Simulation summary

Q: What does r²SCAN give for LaCeTaN₄ in Cmcm?
A: The unit cell volume (Z = 4) is 409.4 Å³ and the volume per atom is 14.62 Å³.

Q: What does r²SCAN+rVV10 give for Sn₂VO₄F in P2₁/c?
A: The unit cell volume is 857.0 Å³, the number of formula units Z is 8 and the volume per atom is 13.39 Å³.

Task: estimate the r²SCAN result for Y₃Pt₈Au in R3m.
Answer: unit cell volume (hexagonal axes, 36 atoms) 658.4 Å³

Q: What does rVV10 give for C₁₄H₁₆Cl₂N₂O₆ in P1̄?
A: The unit cell volume (40 atoms) is 379.7 Å³ and the volume per atom is 9.491 Å³.

Q: What does r²SCAN+D4 give for HgI₃ in Pmmn?
A: The unit cell volume is 345.0 Å³, the number of formula units Z is 2 and the volume per atom is 43.13 Å³.

Q: What does PBE give for SnPb₄C₃Ge₂ in P3m1?
A: The unit cell volume is 234.5 Å³, the number of formula units Z is 1 and the volume per atom is 23.45 Å³.

Task: estimate the r²SCAN result for CaTi₅Ag in Cmc2₁.
Answer: unit cell volume 2787 Å³ and number of atoms in the cell 140

Q: What does PET-OMat-S (machine-learned potential) give for GaAlAsSb in Pmm2?
A: The unit cell volume (4 atoms) is 107.3 Å³.

Q: What does MACE-MPA-0 (machine-learned potential) give for LiNbO3-type MgSiO₃?
A: The unit cell volume (hexagonal axes, 30 atoms) is 259.5 Å³.

Task: estimate the r²SCAN-L result for InGaAlSb₃ in I4mm.
Answer: unit cell volume (Z = 2) 327.3 Å³

Task: estimate the HSE06 result for YGe₂ in P2₁/m.
Answer: unit cell volume 128.3 Å³ and number of formula units Z 2

Q: What does LDA give for BiGaSb₂Te₆ in R3m?
A: The unit cell volume (hexagonal axes, 30 atoms) is 906.8 Å³ and the volume per atom is 30.23 Å³.

Q: What does PBEsol give for TiTaNbMo₆ in P312?
A: The unit cell volume is 141.9 Å³ and the number of formula units Z is 1.

Q: What does PET-MAD-S 1.6 (machine-learned potential) give for Ti2NbVN4 in C2/m?
A: The unit cell volume is 153.8 Å³ and the number of atoms in the cell is 16.

Q: What does AM05 give for RbAuI3 in C2/m?
A: The unit cell volume is 850.2 Å³, the number of formula units Z is 4 and the volume per atom is 42.51 Å³.

Q: What does PET-MAD-S 1.6 (machine-learned potential) give for BaCu2PAs in I4mm?
A: The unit cell volume (10 atoms) is 199.8 Å³ and the volume per atom is 19.98 Å³.